DFT results

1. ZnWN₂ (P6₃/mmc), Al-for-Zn substitution, atomic chemical potentials pinned by the products of host decomposition: r2SCAN with HSE06 band edges (remark: further charges may be stable) formation energy with Fermi level in mid gap 0.89 eV
2. Hg₃ZnS₄ (P4̄3m), La-for-Hg substitution, at the allowed chemical potentials that minimize its formation energy: r2SCAN+rVV10 with HSE06 band edges formation energy with Fermi level in mid gap 0.88 eV
3. Ca₂Bi₂O₅ (P2₁/c), Bi vacancy defect, at the allowed chemical potentials that minimize its formation energy: r2SCAN with HSE06 band edges (remark: By its imaginary polar vibration the perfect crystal would distort at 0 K, and these numbers are for the undistorted form) formation energy with Fermi level in mid gap 0.55 eV
4. Ba₂Ti₄O₉F₂ (C2/m), F vacancy defect, at the allowed chemical potentials that minimize its formation energy: r2SCAN with HSE06 band edges (remark: further charges may be stable) formation energy with Fermi level in mid gap -0.81 eV
5. BaGeTeO6 (P312), Ge on Te's site, in the growth that favours it most: r2SCAN with HSE06 band edges formation energy with Fermi level in mid gap 3.07 eV
6. Li2CaGeO4 (I-42m), F on O's site, in the growth that favours it most: r2SCAN with HSE06 band edges formation energy with Fermi level in mid gap 0.99 eV
7. 2H-gallium phosphide, Ga on the P site, at the allowed chemical potentials that minimize its formation energy: r2SCAN with HSE06 band edges formation energy with Fermi level in mid gap 1.54 eV
8. Rb3Ac2BiS6 (C2/m), S vacancy, site 8j at 0.23 0.34 0.71, in the growth that favours it most: r2SCAN+rVV10 with HSE06 band edges formation energy with Fermi level in mid gap 2.61 eV
9. alpha-quartz-type boron arsenate, Be-for-B substitution, at the allowed chemical potentials that minimize its formation energy: r2SCAN with HSE06 band edges (remark: further charges may be stable) formation energy with Fermi level in mid gap 0.40 eV
10. InSiS3 (C2/m), F on S's site, site 4i at 0.31 0 0.11, in the growth that favours it most: r2SCAN+rVV10 with HSE06 band edges formation energy with Fermi level in mid gap 0.37 eV
11. β-Ga2O3 (C2/m), Se on O's site, site 4i at 0.16 0 0.61, in the growth that favours it most: r2SCAN with HSE06 band edges (remark: further charges may be stable) formation energy with Fermi level in mid gap 2.21 eV
12. SrNb₂O₆ (strontium metaniobate) (P2₁/c), Sr vacancy defect, at the allowed chemical potentials that minimize its formation energy: r2SCAN with HSE06 band edges formation energy with Fermi level in mid gap 1.95 eV
13. Ga₃AlO₆ (P1̄), Si-for-Ga substitution, 2i site, fractional coordinates 0.11, 0.18, 0.7, growth regime where this defect forms most readily: r2SCAN with HSE06 band edges formation energy with Fermi level in mid gap -0.83 eV
14. AgInTeSe (Cc), Ag on In's site, in the growth that favours it most: r2SCAN+rVV10 with HSE06 band edges (remark: further charges may be stable) formation energy with Fermi level in mid gap 1.06 eV
15. delafossite CuInO2 (R-3m), In on Cu's site, in the growth that favours it most: r2SCAN with HSE06 band edges (remark: further charges may be stable) formation energy with Fermi level in mid gap 2.16 eV
16. Cu₂BeSnS₄ (I4̄2m), Cu on the Be site, at the allowed chemical potentials that minimize its formation energy: r2SCAN with HSE06 band edges formation energy with Fermi level in mid gap 0.00 eV
17. Sr₄Se₃S (R3̄m), native S interstitial, at the allowed chemical potentials that minimize its formation energy: r2SCAN+rVV10 with HSE06 band edges (remark: further charges may be stable) formation energy with Fermi level in mid gap 1.48 eV
18. NaZnPO4 (P21/c), Mg on Na's site, in the growth that favours it most: r2SCAN with HSE06 band edges (remark: further charges may be stable) formation energy with Fermi level in mid gap 0.15 eV
19. HgCd₇Te₈ (F4̄3m), Te on the Cd site, 24g (0.0, 0.25, 0.25), in the defect's most favourable growth limit: r2SCAN+rVV10 with HSE06 band edges (remark: further charges may be stable) formation energy with Fermi level in mid gap 1.46 eV
20. CuHg2AlSe4 (I-4), Al vacancy, in the growth that favours it most: r2SCAN+rVV10 with HSE06 band edges (remark: further charges may be stable) formation energy with Fermi level in mid gap 1.82 eV
21. CuHg₂GaS₄ (I4̄), Cu vacancy defect, at the allowed chemical potentials that minimize its formation energy: r2SCAN with HSE06 band edges formation energy with Fermi level in mid gap 0.30 eV
22. Sr₃Ta₆Si₄O₂₆ (P6̄2m), Ti-for-Ta substitution, at the allowed chemical potentials that minimize its formation energy: r2SCAN with HSE06 band edges formation energy with Fermi level in mid gap 0.53 eV
23. B₂AsP (P4̄m2), P on the As site, at the allowed chemical potentials that minimize its formation energy: r2SCAN with HSE06 band edges formation energy with Fermi level in mid gap -0.08 eV
24. antifluorite potassium telluride, I-for-Te substitution, at the allowed chemical potentials that minimize its formation energy: r2SCAN+rVV10 with HSE06 band edges formation energy with Fermi level in mid gap -0.53 eV